Mg3ZnO4 (P4/nmm), -1.5% biaxial strain in the (001) plane by r2SCAN => strain perpendicular to the (001) plane 1.165 %
CaPdAl6 (P4/mmm), ε_biax = -0.8% in the (001) plane by r2SCAN => strain perpendicular to the (001) plane 0.911 %